Calculations on Ta2WTc intermetallic (Fm-3m, #225) with DFT (r2SCAN) yield a crystallographic density D_x of 16.35 g/cm^3, a decomposition energy ΔE_d (compound minus competing phases) of 41 meV atom⁻¹, a cohesive energy of 7.83 eV atom⁻¹ and an electronic density of states at the Fermi level N(E_F) of 0.49 per eV per atom.

Calculations on Mg16MnAl12 intermetallic (Cm, #8) with DFT (r2SCAN) yield a N(E_F) of 0.32 per eV per atom.

With HSE12, we obtain for InSnO3 (indium tin oxide) (P-31m, #162) (biaxial ε_∥ = -1.6%, (0001) plane) a calculated E_g^dir of 3.033 eV and a median of the optical transition energies of 8.443 eV.

With DFT (r2SCAN), we obtain for ZnBeGe2N4 (I-4, #82) (T = 600 K) a lattice contribution to the thermal conductivity along a within one grain of size 100 nm of 11 W m-1 K-1, a lattice contribution to the thermal conductivity along b within one grain of size 100 nm of 11 W m-1 K-1 and a lattice contribution to the thermal conductivity along c within one grain of size 100 nm of 12 W m-1 K-1.

With hybrid DFT (HSE06), we obtain for NaSn(C2O4)F·H2O (P-1, #2) a calculated E_g of 3.9 eV.

Calculations on W2NiIr intermetallic (Pmmm, #47) with DFT (r2SCAN) yield an average Bader charge of W of 0.67 e, an average Bader charge of Ni of -0.28 e and an average Bader charge of Ir of -1.07 e.

Calculations on Mn2CuGa4 intermetallic (I4/mmm, #139) with DFT (r2SCAN) yield a magnetization of 0.67 T and a spin polarization ratio at the Fermi level of 0.0 %.

With DFT (r2SCAN), we obtain for Cs2CuSbO4 (P21/m, #11) a crystallographic density D_x of 4.69 g/cm^3, a decomposition energy ΔE_d (compound minus competing phases) of 54 meV atom⁻¹ and a cohesive energy of 3.83 eV atom⁻¹.

Calculations on TiIrGa intermetallic (P-62m, #189) with DFT (r2SCAN) yield a wavelength of the reflectance dip of 410 nm and a dip reflectivity R_dip of 47 %.

Calculations on Mn2AlSi (I4/mmm) with DFT (r2SCAN) yield a volume per atom of 13 Å^3/atom.

With r2SCAN+rVV10, we obtain for the hexagonal WB2(0001)/orthorhombic Sr3Sn2O7(001) interface a minimum distance across the interface d_min of 2.09 Å and an interface dipole potential of 1.33 eV.

Calculations on the point defect P_S in paracostibite (cobalt sulfoantimonide) (under the most favorable growth conditions for the defect) with r2SCAN with HSE06 band edges yield a defect formation energy at mid-gap of 0.80 eV.

Calculations on Cs3Nb2I9 (cesium niobium iodide) (P63/mmc, #194) with r2SCAN+rVV10 yield a modulus of elasticity in shear of 7.9 GPa, a Young's modulus E of 20.1 GPa, a Poisson coefficient of 0.27, a crystallographic density D_x of 5.03 g/cm^3, a bulk modulus (K) of 14.6 GPa and an elastic anisotropy index Aᵁ of 0.24.

Calculations on L12 Ag3In (under uniaxial strain of +1% in the [111] direction, other dimensions fixed) with WC yield a lowest Γ-point phonon frequency excluding acoustic modes (imaginary reported as negative) of 96.11 cm⁻¹.

With DFT (r2SCAN), we obtain for ZnInAl intermetallic (P21/m, #11) a free-carrier plasma frequency of 7.23 eV, an RMS Fermi velocity of 11.3 ×10⁵ m/s, an electrical resistivity times electron MFP of 11.3 ×10⁻¹⁶ Ω m², a lowest Drude plasma frequency of 6.01 eV, a highest plasma frequency ω_p in any direction of 8.09 eV and a product of bulk resistivity and mean free path (ρ_0λ) along the optimal axis of 9.31 ×10⁻¹⁶ Ω m².

Calculations on RbEuAsSe3 (P21/c, #14) with r2SCAN+rVV10 (remark: the magnetic order is undecided) yield a largest atom-resolved magnetic moment of 6.82 μB, a magnetization of 0.46 T and an energy gain of the FM state over the most stable alternative spin configuration of 0.0 meV per magnetic atom.

With DFT (r2SCAN), we obtain for Rb2Pu3VO12 (P1) an energy above the hull (EAH) of 92 meV atom⁻¹, a cohesive energy of 5.39 eV atom⁻¹, a crystallographic density D_x of 5.75 g/cm^3 and a formation energy with SOC of -2.677 eV atom⁻¹.

With DFT (r2SCAN), we obtain for Cs2Pb2Po(CO3)F2 (P3m1) a ΔH_f of -1.8 eV atom⁻¹.

With r2SCAN with HSE06 band edges, we obtain for the point defect N_S in silver tetrathioarsenate (Pmn21, #31) (2a site (0, 0.1, 0.61), most favorable growth conditions for the defect) a defect formation energy at mid-gap of 3.45 eV.

Calculations on KYTiO4 (potassium yttrium titanium oxide) (Pbcm, #57) with DFT (r2SCAN) yield an energy above the hull (EAH) of 0.0 meV atom⁻¹, a cohesive energy of 6.28 eV atom⁻¹ and a crystallographic density D_x of 4.23 g/cm^3.

With r2SCAN+rVV10, we obtain for C10H9N3O4 (P-1) a nearest-neighbour H–N distance of 1.04 Å, a nearest-neighbour C–H distance of 1.07 Å, a nearest-neighbour O–N distance of 1.23 Å, a nearest-neighbour C–O distance of 1.26 Å and a smallest carbon–carbon separation d_min of 1.36 Å.

Calculations on TiTa2W8 intermetallic (C2/m, #12) with DFT (r2SCAN) yield an average Bader charge of Ti of 1.25 e, an average Bader charge of Ta of 0.62 e and an average Bader charge of W of -0.31 e.

With DFT (r2SCAN), we obtain for Nb4C2SbP (P-6m2, #187) (remark: metallic, and in good metals electrons carry most of the heat) a B/G of 1.86, a longitudinal wave velocity of 6.72 km/s, a transverse speed of sound of 3.76 km/s, an average sound speed v_avg of 4.19 km/s, a Debye characteristic temperature of 508 K and an amorphous limit of the lattice thermal conductivity of 1.3 W m-1 K-1.

Calculations on NiRh2Ir2 (Immm) with DFT (r2SCAN) yield a magnetic moment per atom of 0.1 μB per atom.

Calculations on VCrIrPt intermetallic (Pmmm, #47) with DFT (r2SCAN) yield a V 3d partial density of states at the Fermi level per eV per V atom of 1.08, a Cr 3d partial density of states at the Fermi level per eV per Cr atom of 0.82, an Ir 5d partial density of states at the Fermi level per eV per Ir atom of 0.51 and a Pt 5d partial density of states at the Fermi level per eV per Pt atom of 0.22.

With HSE06+BSE, we obtain for Tl3SO4F (P-43m) an electron–hole binding energy of the lowest direct excitonic state of 0.659 eV and an index of refraction at 589 nm (excitons included) of 2.148.

With r2SCAN+rVV10, we obtain for AgGe4Te5 (I4/mmm) a crystallographic density D_x of 6.73 g/cm^3, a decomposition energy ΔE_d (compound minus competing phases) of 40 meV atom⁻¹, a cohesive energy of 3.22 eV atom⁻¹ and an electronic density of states at the Fermi level N(E_F) of 0.31 per eV per atom.

With r2SCAN+U, we obtain for NiV3O8 (nickel vanadium oxide) (C2, #5) an energy above the hull (EAH) of 117 meV atom⁻¹ and a crystallographic density D_x of 2.44 g/cm^3.

Calculations on Ca2Ni3PtP4 (calcium nickel platinum phosphide) (P-4m2, #115) with DFT (r2SCAN) yield a width of the hyperbolic region of 0.00 eV and a mean interband ε″ (800–2500 nm) of 33.

Calculations on Sr3Au9In2 intermetallic (Immm, #71) with DFT (r2SCAN) yield a mean interband ε″ (800–2500 nm) of 44.

With DFT (r2SCAN), we obtain for Sc3AgZn8 intermetallic (P3m1, #156) a ratio of absorption cross-section to particle volume for a small sphere suspended in water at wavelengths of 400 to 700 nm of 18 μm²/μm³ and a ratio of absorption cross-section to particle volume for a small sphere suspended in water at wavelengths of 700 to 1350 nm of 4.3 μm²/μm³.

With HSE06 + spin-orbit coupling, we obtain for holes in stannous sulfide (P-1, #2) a thermoelectric power (TEP) at 600 K with doping of 1e+18 per cubic centimetre of 530 μV/K, a thermoelectric power (TEP) at 600 K with doping of 1e+19 per cubic centimetre of 335 μV/K, a thermoelectric power (TEP) at 600 K with doping of 1e+20 per cubic centimetre of 163 μV/K and a thermoelectric power (TEP) at 600 K with doping of 1e+21 per cubic centimetre of 49 μV/K.